Computed values

We ran r2SCAN meta-GGA on YCoRu2C (space group P4/mmm) and found that its Y 4d projected DOS at the Fermi level (states/eV per Y atom) is 0.10, its Co 3d projected DOS at the Fermi level (states/eV per Co atom) is 0.52, its Ru 4d projected DOS at the Fermi level (states/eV per Ru atom) is 0.59 and its C 2p projected DOS at the Fermi level (states/eV per C atom) is 0.048.

We ran r2SCAN meta-GGA on Hf3Ni8Ga (space group R3m) and found that its Hf 5d projected DOS at the Fermi level (states/eV per Hf atom) is 0.43, its Ni 3d projected DOS at the Fermi level (states/eV per Ni atom) is 0.60, its Ga 4s projected DOS at the Fermi level (states/eV per Ga atom) is 0.051 and its Ga 4p projected DOS at the Fermi level (states/eV per Ga atom) is 0.40.

We ran r2SCAN meta-GGA on the Zr-Ir-Pd compound Zr₃IrPd (space group Cmcm) and found that its Zr 4d projected DOS at the Fermi level (states/eV per Zr atom) is 0.97, its Ir 5d projected DOS at the Fermi level (states/eV per Ir atom) is 0.37 and its Pd 4d projected DOS at the Fermi level (states/eV per Pd atom) is 0.43.

When the Ni-Sn compound Ni₈Sn (space group I4/mmm) is calculated with r2SCAN meta-GGA, the Ni 3d projected DOS at the Fermi level (states/eV per Ni atom) is 1.04, the Sn 5s projected DOS at the Fermi level (states/eV per Sn atom) is 0.084 and the Sn 5p projected DOS at the Fermi level (states/eV per Sn atom) is 0.21.

When Ba2MnNbS6 (space group R-3m) is calculated with r2SCAN meta-GGA, the Ba 5d projected DOS at the Fermi level (states/eV per Ba atom) is 0.032, the Mn 3d projected DOS at the Fermi level (states/eV per Mn atom) is 0.53, the Nb 4d projected DOS at the Fermi level (states/eV per Nb atom) is 0.20 and the S 3p projected DOS at the Fermi level (states/eV per S atom) is 0.18.

When the thorium hafnium cobalt hydride ThHfCo₂H₆ (space group R3̄m) is calculated with r2SCAN meta-GGA, the Th 6d projected DOS at the Fermi level (states/eV per Th atom) is 0.14, the Th 5f projected DOS at the Fermi level (states/eV per Th atom) is 0.064, the Hf 5d projected DOS at the Fermi level (states/eV per Hf atom) is 0.14, the Co 3d projected DOS at the Fermi level (states/eV per Co atom) is 0.11 and the H 1s projected DOS at the Fermi level (states/eV per H atom) is 0.008.

When the Nb-Ir-Zn compound NbIrZn (space group P6̄2m) is calculated with r2SCAN meta-GGA, the Nb 4d projected DOS at the Fermi level (states/eV per Nb atom) is 1.16, the Ir 5d projected DOS at the Fermi level (states/eV per Ir atom) is 0.48 and the Zn 3d projected DOS at the Fermi level (states/eV per Zn atom) is 0.022.

When the Cu-Zn-Ga compound Cu₉Zn₂Ga (space group P4/mmm) is calculated with r2SCAN meta-GGA, the Cu 3d projected DOS at the Fermi level (states/eV per Cu atom) is 0.095, the Zn 3d projected DOS at the Fermi level (states/eV per Zn atom) is 0.007, the Ga 4s projected DOS at the Fermi level (states/eV per Ga atom) is 0.075 and the Ga 4p projected DOS at the Fermi level (states/eV per Ga atom) is 0.48.

When the Tb-Os compound Tb₃Os (space group Pnma) is calculated with r2SCAN meta-GGA, the Tb 5d projected DOS at the Fermi level (states/eV per Tb atom) is 0.61 and the Os 5d projected DOS at the Fermi level (states/eV per Os atom) is 0.27.

When the yttrium rhodium germanide YRhGe₂ (space group Immm) is calculated with r2SCAN meta-GGA, the Y 4d projected DOS at the Fermi level (states/eV per Y atom) is 0.32, the Rh 4d projected DOS at the Fermi level (states/eV per Rh atom) is 0.26, the Ge 4s projected DOS at the Fermi level (states/eV per Ge atom) is 0.021 and the Ge 4p projected DOS at the Fermi level (states/eV per Ge atom) is 0.17.

When Ni7RhPt2 (space group P-1) is calculated with r2SCAN meta-GGA, the Ni 3d projected DOS at the Fermi level (states/eV per Ni atom) is 0.96, the Rh 4d projected DOS at the Fermi level (states/eV per Rh atom) is 0.81 and the Pt 5d projected DOS at the Fermi level (states/eV per Pt atom) is 0.50.

We ran r2SCAN meta-GGA on Sc6RhIn3 (space group P21/m) and found that its Sc 3d projected DOS at the Fermi level (states/eV per Sc atom) is 0.72, its Rh 4d projected DOS at the Fermi level (states/eV per Rh atom) is 0.40, its In 5s projected DOS at the Fermi level (states/eV per In atom) is 0.033 and its In 5p projected DOS at the Fermi level (states/eV per In atom) is 0.24.

When the In-Sn compound In₃Sn (space group Fm3̄m) is calculated with r2SCAN meta-GGA, the In 5s projected DOS at the Fermi level (states/eV per In atom) is 0.11, the In 5p projected DOS at the Fermi level (states/eV per In atom) is 0.30, the Sn 5s projected DOS at the Fermi level (states/eV per Sn atom) is 0.084 and the Sn 5p projected DOS at the Fermi level (states/eV per Sn atom) is 0.36.

When BaPt2In9 (space group P6/mmm) is calculated with r2SCAN meta-GGA, the Ba 5d projected DOS at the Fermi level (states/eV per Ba atom) is 0.46, the Pt 5d projected DOS at the Fermi level (states/eV per Pt atom) is 0.29, the In 5s projected DOS at the Fermi level (states/eV per In atom) is 0.17 and the In 5p projected DOS at the Fermi level (states/eV per In atom) is 0.22.

When the La-Pt-Ag-Al compound La₂Pt₄AgAl₃ (space group P4̄m2) is calculated with r2SCAN meta-GGA, the La 5d projected DOS at the Fermi level (states/eV per La atom) is 0.64, the La 4f projected DOS at the Fermi level (states/eV per La atom) is 0.088, the Pt 5d projected DOS at the Fermi level (states/eV per Pt atom) is 0.38, the Ag 4d projected DOS at the Fermi level (states/eV per Ag atom) is 0.052 and the Al 3p projected DOS at the Fermi level (states/eV per Al atom) is 0.48.

We ran r2SCAN meta-GGA on the lanthanum rhodium arsenide LaRh₅As₂ (space group Immm) and found that its La 5d projected DOS at the Fermi level (states/eV per La atom) is 0.49, its La 4f projected DOS at the Fermi level (states/eV per La atom) is 0.054, its Rh 4d projected DOS at the Fermi level (states/eV per Rh atom) is 0.61, its As 4s projected DOS at the Fermi level (states/eV per As atom) is 0.030 and its As 4p projected DOS at the Fermi level (states/eV per As atom) is 0.21.